{"formula": "BIr2", "sg": "P21/m, no. 11", "xc": "r2SCAN", "ρ [g/cm³]": 17.70, "formation energy with respect to competing phases [meV atom⁻¹]": -1, "crystal binding energy relative to isolated atoms [eV per atom]": 6.99, "DOS at EF [per eV per atom]": 0.43}
{"formula": "Ca2Zn4Ge3Si", "sg": "P-4m2", "xc": "r2SCAN", "ρ [g/cm³]": 5.20}
{"formula": "amorphous Co76P24", "xc": "r2SCAN", "remark": "a learned potential made the glass", "mass density [g/cm³]": 7.98}
{"formula": "BaFe2O4", "sg": "Cc, no. 9", "xc": "r2SCAN+U", "ρ [g/cm³]": 5.07, "formation energy with respect to competing phases [meV atom⁻¹]": 146, "experimental value": "BaFe2O4 (hexagonal, P63/mmc): density = 4.78 g/cm³ (298 K, X-ray)"}
{"formula": "Si17.1La9.7Sr6.7Ti3.7O62.8 glass", "xc": "a learned potential", "mass density [g/cm³]": 4.033, "total atom concentration [atoms/nm³]": 67.611, "⟨CN_cation⟩": 5.533}
{"formula": "La2Ni2I", "sg": "P-6m2", "xc": "r2SCAN+rVV10", "ρ [g/cm³]": 6.77}
{"formula": "PuSn3", "sg": "Pm-3m, no. 221", "xc": "r2SCAN", "ρ [g/cm³]": 9.77, "experimental value": "density = 9.96 g/cm³ (AuCu3 type, from X-ray cell)"}
{"formula": "chalcopyrite BeSnAs2", "sg": "I-42d", "xc": "r2SCAN+rVV10", "ρ [g/cm³]": 5.24, "formation energy with respect to competing phases [meV atom⁻¹]": -77, "crystal binding energy relative to isolated atoms [eV per atom]": 3.62}
{"formula": "Mo5N8", "sg": "P2/m, no. 10", "xc": "r2SCAN", "ρ [g/cm³]": 7.40, "crystal binding energy relative to isolated atoms [eV per atom]": 5.59, "DOS at EF [per eV per atom]": 0.06}
{"formula": "ordered Mg0.75Zn0.25Te", "sg": "I-42m, no. 121", "xc": "r2SCAN+rVV10", "ρ [g/cm³]": 4.19, "formation energy with respect to competing phases [meV atom⁻¹]": 12, "crystal binding energy relative to isolated atoms [eV per atom]": 3.02}
{"formula": "ordered MgPt2Al0.5Ga1.5", "sg": "C2/c, no. 15", "xc": "r2SCAN", "ρ [g/cm³]": 10.61, "average nearest-neighbour interatomic distance [angstrom]": 2.583, "lattice parameter a [angstrom]": 8.059, "b-axis length [angstrom]": 19.39, "lattice constant c [angstrom]": 5.867, "cell angle beta (conventional cell) [°]": 133.3}
{"formula": "ordered Mn2CoSi0.25Ge0.75", "sg": "P-43m, no. 215", "xc": "r2SCAN", "ρ [g/cm³]": 7.355, "average nearest-neighbour interatomic distance [angstrom]": 2.542, "lattice parameter a [angstrom]": 5.925, "mean interatomic distance between germanium and its 8 nearest neighbouring atoms [angstrom]": 2.581, "mean interatomic distance between silicon and its 8 nearest neighbouring atoms [angstrom]": 2.520}
{"formula": "amorphous Zn63Sn22In15 oxide", "xc": "r2SCAN+rVV10", "remark": "a learned potential made the glass", "mass density [g/cm³]": 6.08}
{"formula": "AlNZn", "sg": "R3m, no. 160", "case": "non-spin-polarized", "xc": "r2SCAN", "ρ [g/cm³]": 4.73, "crystal binding energy relative to isolated atoms [eV per atom]": 4.16, "DOS at EF [per eV per atom]": 0.159}
{"formula": "CsNa2LaBi2", "sg": "Pmmn", "xc": "r2SCAN", "ρ [g/cm³]": 4.99, "crystal binding energy relative to isolated atoms [eV per atom]": 2.63}
{"formula": "F15H12In2MgN3Zn4", "sg": "C2, no. 5", "xc": "r2SCAN", "ρ [g/cm³]": 4.14, "formation energy with respect to competing phases [meV atom⁻¹]": 22, "crystal binding energy relative to isolated atoms [eV per atom]": 3.62}
{"formula": "FeIr7", "sg": "Fm-3m", "xc": "r2SCAN", "ρ [g/cm³]": 20.73, "formation energy with respect to competing phases [meV atom⁻¹]": -18, "crystal binding energy relative to isolated atoms [eV per atom]": 6.89, "DOS at EF [per eV per atom]": 0.73}
{"formula": "Fe3Ni3Sb4", "sg": "C2/m, no. 12", "xc": "r2SCAN+rVV10", "ρ [g/cm³]": 8.36, "formation energy with respect to competing phases [meV atom⁻¹]": 16, "DOS at EF [per eV per atom]": 0.51}
{"formula": "BaSrC4", "sg": "P-1", "xc": "r2SCAN", "ρ [g/cm³]": 3.553, "average nearest-neighbour interatomic distance [angstrom]": 1.782, "lattice parameter a [angstrom]": 4.515, "b-axis length [angstrom]": 7.458, "lattice constant c [angstrom]": 7.956, "mean interatomic distance between barium and its 8 nearest neighbouring atoms [angstrom]": 3.048}
{"formula": "GaIrSe3", "sg": "Pnma", "xc": "r2SCAN+rVV10", "ρ [g/cm³]": 6.92, "crystal binding energy relative to isolated atoms [eV per atom]": 4.26}
{"formula": "Al2Mn2O7", "sg": "P2/m, no. 10", "xc": "r2SCAN", "ρ [g/cm³]": 4.35, "formation energy with respect to competing phases [meV atom⁻¹]": 16, "crystal binding energy relative to isolated atoms [eV per atom]": 5.63}
{"formula": "AsCsNa2O4", "sg": "I-42m, no. 121", "xc": "r2SCAN+rVV10", "ρ [g/cm³]": 4.02, "formation energy with respect to competing phases [meV atom⁻¹]": 28, "crystal binding energy relative to isolated atoms [eV per atom]": 4.08}
{"formula": "NiSb3O6", "sg": "Pbam", "xc": "r2SCAN+U+rVV10", "ρ [g/cm³]": 5.55, "formation energy with respect to competing phases [meV atom⁻¹]": 42}
{"formula": "stannite Cu2ZnSiTe4", "sg": "I-42m", "xc": "r2SCAN", "ρ [g/cm³]": 5.71, "formation energy with respect to competing phases [meV atom⁻¹]": 12, "crystal binding energy relative to isolated atoms [eV per atom]": 3.11, "experimental value": "density = 5.77 g/cm³ (stannite, 300 K, X-ray)"}